According to r2SCAN meta-GGA, Ca₂Pt₆As (space group C2/m) has a 450 nm reflectance of 52 %, a 550 nm reflectance of 54 %, a 633 nm reflectance of 61 % and a 650 nm reflectance of 62 %.

According to r2SCAN meta-GGA, Y₂MnRu₃ (space group P6₃/mmc) has a 450 nm reflectance of 58 %, a 550 nm reflectance of 58 %, a 633 nm reflectance of 59 % and a 650 nm reflectance of 59 %.

According to r2SCAN meta-GGA, HfTiCoNi (space group F4̄3m) has a 450 nm reflectance of 43 %, a 550 nm reflectance of 45 %, a 633 nm reflectance of 46 % and a 650 nm reflectance of 47 %.

According to r2SCAN meta-GGA, LaCu₂Al (space group P6₃/mmc) has a 450 nm reflectance of 48 %, a 550 nm reflectance of 58 %, a 633 nm reflectance of 64 % and a 650 nm reflectance of 66 %.

According to r2SCAN meta-GGA, Ca₄AuAl (space group P2₁/m) has a 450 nm reflectance of 59 %, a 550 nm reflectance of 62 %, a 633 nm reflectance of 65 % and a 650 nm reflectance of 65 %.

At the r2SCAN meta-GGA level, YMg₄Pd₅ (space group P4/mmm) shows a 450 nm reflectance of 53 %, a 550 nm reflectance of 64 %, a 633 nm reflectance of 67 % and a 650 nm reflectance of 69 %.

According to r2SCAN meta-GGA, La₄Au₂N (space group I4/mmm) has a 450 nm reflectance of 45 %, a 550 nm reflectance of 53 %, a 633 nm reflectance of 55 % and a 650 nm reflectance of 53 %.

At the r2SCAN meta-GGA level, BaAu₉Sb₂ (space group R3̄m) shows a 450 nm reflectance of 55 %, a 550 nm reflectance of 56 %, a 633 nm reflectance of 62 % and a 650 nm reflectance of 63 %.

At the r2SCAN meta-GGA level, Zr₃Rh₄Zn (space group R3̄m) shows a 450 nm reflectance of 46 %, a 550 nm reflectance of 40 %, a 633 nm reflectance of 41 % and a 650 nm reflectance of 42 %.

At the r2SCAN meta-GGA level, YAg₂SnS₄ (space group I4̄m2) shows a 450 nm reflectance of 31 %, a 550 nm reflectance of 24 %, a 633 nm reflectance of 23 % and a 650 nm reflectance of 21 %.

According to r2SCAN meta-GGA, Pr₂Re₃B₆ (space group C2/c) has a 450 nm reflectance of 46 %, a 550 nm reflectance of 48 %, a 633 nm reflectance of 50 % and a 650 nm reflectance of 50 %.

According to r2SCAN+rVV10, BaCa₂LaTe₄ (space group P2/m) has a 450 nm reflectance of 26 %, a 550 nm reflectance of 18 %, a 633 nm reflectance of 15 % and a 650 nm reflectance of 14 %.

At the r2SCAN meta-GGA level, TiNbPd (space group P-3m1) shows a 450 nm reflectance of 62 %, a 550 nm reflectance of 67 %, a 633 nm reflectance of 67 % and a 650 nm reflectance of 68 %.

At the r2SCAN meta-GGA level, MgAu₆In (space group I4/mmm) shows a 450 nm reflectance of 52 %, a 550 nm reflectance of 73 %, a 633 nm reflectance of 76 % and a 650 nm reflectance of 77 %.

At the r2SCAN meta-GGA level, Ni3Sn-type La3Al (space group P63/mmc) shows a 450 nm reflectance of 62 %, a 550 nm reflectance of 65 %, a 633 nm reflectance of 66 % and a 650 nm reflectance of 66 %.

According to r2SCAN meta-GGA, SrMg₂Pt₂ (space group I4/mmm) has a 450 nm reflectance of 50 %, a 550 nm reflectance of 52 %, a 633 nm reflectance of 46 % and a 650 nm reflectance of 45 %.